DFT (r2SCAN) run on MoSi2C3 [P3m1] finished: unit cell volume = 134.3 Å³, number of formula units Z = 2, volume per atom = 11.19 Å³
DFT-PBE run on GaAlSb2 [P-4m2] finished: unit cell volume = 120.0 Å³, number of formula units Z = 1
DFT (LDA) run on Mg2CdSc6In3 [C2/m] finished: unit cell volume = 502.0 Å³, number of atoms in the cell = 24, volume per atom = 20.91 Å³
MS1 run on Sn4SiGe3 [R3m] finished: unit cell volume (hexagonal axes, 24 atoms) = 683.5 Å³
DFT (r2SCAN) run on Ca3NbO6 [R-3] finished: unit cell volume (hexagonal axes) = 859.8 Å³, number of atoms in the cell = 60
DFT (r2SCAN) run on Sc2Ir3Ga [P-3m1] finished: unit cell volume (Z = 2) = 186.2 Å³
MACE-MPA-0 (machine-learned potential) run on Fe2Pt [Cmmm] finished: unit cell volume (Z = 4) = 160.7 Å³, volume per atom = 13.39 Å³
r2SCAN+SOC run on Sc3InY2N6 [P3m1] finished: unit cell volume = 151.9 Å³, number of formula units Z = 1
MACE-MPA-0 (machine-learned potential) run on Sr2TiMoTe6 [P-3m1] (remark: doubtful: it relaxed to a cell whose proportions differ from the given one's by over 8%) finished: unit cell volume = 312.0 Å³, number of formula units Z = 1
MACE-MPA-0 (machine-learned potential) run on Co2FeSi [Fm-3m] finished: unit cell volume (Z = 4) = 177.0 Å³
HSE06+D3(BJ) run on Hf3Se2 [I4/mmm] finished: unit cell volume (10 atoms) = 197.3 Å³, volume per atom = 19.73 Å³
hybrid DFT (HSE06) run on K4TiOS3 [R3m] finished: unit cell volume (hexagonal axes) = 829.4 Å³, number of atoms in the cell = 27
PET-OMat-S (machine-learned potential) run on NiHfO3 [R-3] finished: unit cell volume (hexagonal axes) = 345.1 Å³, number of formula units Z = 6
MACE-MPA-0 (machine-learned potential) run on TiTaNi2Si2 [Amm2] (remark: doubtful: it relaxed to a cell whose proportions differ from the given one's by over 8%) finished: unit cell volume (12 atoms) = 163.0 Å³, volume per atom = 13.58 Å³
RPBE run on NbMo7 [C2/m] finished: unit cell volume (Z = 2) = 261.1 Å³
DFT-PBEsol run on Sr2SeSO2 [R3m] finished: unit cell volume (hexagonal axes, Z = 3) = 382.6 Å³